Calculated properties

Compound & Space group & Functional & Result \\
\hline
Sr2NiTaO6 & R-3 & r2SCAN+U & volume of the conventional unit cell (hexagonal axes, 60 atoms) 726.0 Å³ \\
C6H11N3O3 & P21 & r2SCAN+rVV10 & volume of the conventional unit cell (Z = 2) 408.5 Å³ \\
ScZn$_{3}$GaSe$_{6}$ & R3m, #160 & BEEF-vdW & volume of the conventional unit cell (hexagonal axes) 822.9 Å³; number of atoms in the cell 33; volume per atom 24.94 Å³ \\
BiCoRh$_{2}$O$_{5}$ & Cmcm, #63 & r2SCAN+U & volume of the conventional unit cell 414.0 Å³; number of formula units Z 4; volume per atom 11.50 Å³ \\
Zn$_{3}$Hg$_{2}$STe$_{4}$ & R3m, #160 & PBEsol & volume of the conventional unit cell (hexagonal axes) 860.0 Å³; number of formula units Z 3 \\
BaCo$_{2}$P$_{4}$ & I4/mmm, #139 & PBEsol & volume of the conventional unit cell 234.8 Å³; number of atoms in the cell 14 \\
FePtSnO$_{6}$ & P4$_{2}$nm, #102 & r2SCAN+U & volume of the conventional unit cell (Z = 2) 202.0 Å³ \\
CsMg$_{4}$PAs$_{2}$ & P4/mmm, #123 & r2SCAN & volume of the conventional unit cell 210.9 Å³; number of atoms in the cell 8 \\